Calculated properties

PET-MAD-S 1.6 (machine-learned potential) gives tetragonal AlCuAg$_{2}$Se$_{4}$ [I$\bar{4}$] a unit cell volume of 381.4 Å³, a number of atoms in the cell of 16 and a volume per atom of 23.84 Å³. r²SCAN predicts that La2Pd6Sb3 [P-62m] has a unit cell volume (11 atoms) of 239.7 Å³ and a volume per atom of 21.79 Å³. r²SCAN+rVV10 gives tetragonal CuTiH [P4/nmm] a unit cell volume (6 atoms) of 60.54 Å³. PET-OMat-S (machine-learned potential) gives monoclinic Al$_{2}$Ga$_{2}$N$_{3}$As [Cm] a unit cell volume of 222.5 Å³, a number of atoms in the cell of 16 and a volume per atom of 13.91 Å³. EAM (force field) predicts that Pd8Ni3Pt [P1] has a unit cell volume (12 atoms) of 167.8 Å³ and a volume per atom of 13.98 Å³. LDA predicts that rhombohedral InZr$_{2}$N [R$\bar{3}$m] has a unit cell volume (hexagonal axes) of 200.5 Å³, a number of atoms in the cell of 12 and a volume per atom of 16.71 Å³. r²SCAN+U+rVV10 gives monoclinic Fe$_{2}$CuRbBr$_{8}$ [C2/m] a unit cell volume of 746.9 Å³ and a number of formula units Z of 2. BEEF-vdW predicts that trigonal In$_{2}$LaGe$_{2}$ [P$\bar{3}$m1] has a unit cell volume (Z = 1) of 136.0 Å³. GGA-PBEsol predicts that orthorhombic InAgS$_{2}$ has a unit cell volume of 381.8 Å³ and a number of formula units Z of 4. r²SCAN predicts that δ-Cr has a unit cell volume of 91.65 Å³ and a number of atoms in the cell of 8. PET-OMAD-S (machine-learned potential) predicts that trigonal YLa$_{3}$S$_{6}$ [P3m1] has a unit cell volume of 251.9 Å³ and a number of atoms in the cell of 10. r²SCAN gives cubic FeNi [Pm$\bar{3}$m] a unit cell volume (2 atoms) of 22.90 Å³. r²SCAN predicts that monoclinic Sr$_{2}$Sb$_{2}$O$_{5}$ [P2$_{1}$/m] has a unit cell volume (Z = 2) of 329.6 Å³. r²SCAN+rVV10 gives orthorhombic C$_{15}$H$_{9}$N [Fdd2] a unit cell volume (200 atoms) of 2004 Å³. PET-OMat-S (machine-learned potential) predicts that Nb2O8TiW [Cm] (remark: doubtful: it relaxed to a cell whose proportions differ from the given one's by over 8%) has a unit cell volume of 335.5 Å³ and a number of formula units Z of 2. HSE gives triclinic GaMn$_{11}$Ge$_{11}$BO$_{36}$ [P1] a unit cell volume of 695.4 Å³ and a number of atoms in the cell of 60. r²SCAN+U gives monoclinic MoCrLaO$_{6}$ [C2/m] a unit cell volume (Z = 4) of 459.4 Å³. GGA-PBEsol predicts that orthorhombic GaAlZn$_{4}$Hf$_{10}$ [Cmmm] (remark: doubtful: it relaxed to a cell whose proportions differ from the given one's by over 8%) has a unit cell volume (32 atoms) of 589.7 Å³ and a volume per atom of 18.43 Å³. r²SCAN predicts that rhombohedral ordered Ge$_{0.25}$Si$_{0.75}$ [R$\bar{3}$m] has a unit cell volume (hexagonal axes, 24 atoms) of 497.8 Å³ and a volume per atom of 20.74 Å³. r²SCAN+rVV10 gives trigonal SrBaLi$_{2}$N$_{2}$ [P$\bar{3}$m1] a unit cell volume (6 atoms) of 93.12 Å³. GGA-PBEsol gives monoclinic Sc$_{5}$SbSe$_{5}$ [C2/m] a unit cell volume of 484.9 Å³ and a number of formula units Z of 2. r²SCAN predicts that tetragonal BaTe$_{3}$ [P$\bar{4}$2$_{1}$m] has a unit cell volume (Z = 2) of 289.7 Å³ and a volume per atom of 36.21 Å³. r²SCAN predicts that hexagonal AlRuNb$_{4}$C$_{2}$ [P$\bar{6}$m2] has a unit cell volume of 113.5 Å³ and a number of atoms in the cell of 8. GGA-PBEsol gives tetragonal Ta$_{3}$ZrSi$_{4}$C$_{8}$ [I$\bar{4}$m2] a unit cell volume (Z = 2) of 399.0 Å³. r²SCAN predicts that orthorhombic PtPdCoMn [Pmm2] (remark: not the ground state) has a unit cell volume (Z = 1) of 56.35 Å³ and a volume per atom of 14.09 Å³. PET-OMat-S (machine-learned potential) predicts that FeCu7 [I4/mmm] has a unit cell volume of 189.6 Å³ and a number of atoms in the cell of 16. PET-OMAD-S (machine-learned potential) gives Hg2SeTe [I-42m] a unit cell volume of 1011 Å³ and a number of formula units Z of 8. r²SCAN predicts that tetragonal PdNi$_{4}$Y$_{2}$As$_{3}$ [P$\bar{4}$m2] has a unit cell volume (10 atoms) of 158.0 Å³. r²SCAN gives tetragonal NaIF [I4/mmm] a unit cell volume of 289.5 Å³ and a number of formula units Z of 4. OFR2 predicts that tetragonal HgAu$_{2}$GeTe$_{4}$ [I$\bar{4}$2m] has a unit cell volume (Z = 2) of 495.3 Å³. rev-vdW-DF2 gives rhombohedral ZrBr [R$\bar{3}$m] a unit cell volume (hexagonal axes, 12 atoms) of 299.4 Å³. r²SCAN+rVV10 gives Li6Si [R-3m] a unit cell volume (hexagonal axes, Z = 3) of 347.8 Å³.